BaPdSn (space group P213) by r²SCAN -> bulk modulus B 51 GPa
MnRu2Co3 (space group C2/m) by MACE-MPA-0 (machine-learned potential) -> bulk modulus B 176 GPa
ZrGeSb (space group P4/nmm) by r²SCAN -> bulk modulus B 105 GPa
Gd2CoIrB4 (space group Pmn21) by r2SCAN+rVV10 -> bulk modulus B 172 GPa
Ag2CuAlSe4 (space group I-4) by PET-MAD-S 1.6 (machine-learned potential) -> bulk modulus B 57 GPa
Sr6Si2O (space group P21/c) by r²SCAN -> bulk modulus B 29 GPa
Ca2VO4 (space group I-42d) by r2SCAN+U -> bulk modulus B 79 GPa
CaNi6Zn6 (space group Immm) by r²SCAN -> bulk modulus B 131 GPa
InGa4P3As2 (space group I-4m2) by PET-MAD-S 1.6 (machine-learned potential) -> bulk modulus B 70 GPa
MoPd4Au (space group Pmmm) by r²SCAN -> bulk modulus B 201 GPa
Ta2In3 (space group P4/m) by MACE-MPA-0 (machine-learned potential) -> bulk modulus B 125 GPa
KLi2P (space group R-3m) by PET-OMAD-S+D3(BJ) (machine-learned potential) -> bulk modulus B 25 GPa
TiPtAg (space group P4/nmm) by GGA-PBEsol -> bulk modulus B 166 GPa
SrCa2Ga4 (space group Immm) by r²SCAN -> bulk modulus B 43 GPa
PbIn2O4 (space group Fd-3m) by GGA-PBEsol -> bulk modulus B 127 GPa
CsSrP (space group P4/nmm) by r2SCAN+rVV10 -> bulk modulus B 22 GPa
ZrTaTe4 (space group C2/m) by r2SCAN+rVV10 -> bulk modulus B 31 GPa
TaNbRhPt (space group Pmmm) by r²SCAN -> bulk modulus B 254 GPa
BaFe2O3(OH)2·9H2O (space group P-1) by r2SCAN+rVV10 -> bulk modulus B 27 GPa
Zr4TaN4 (space group I4/m) by r²SCAN -> bulk modulus B 244 GPa
ordered Hg0.2Cd0.8S (space group R3m) by r²SCAN -> bulk modulus B 60 GPa
ScRh2Cd (space group Fm-3m) by r²SCAN -> bulk modulus B 156 GPa
dioptase (CuSiO3·H2O) by BLYP -> bulk modulus B 84 GPa
La2IrAg (space group R3m) by PET-OMat-S (machine-learned potential) -> bulk modulus B 46 GPa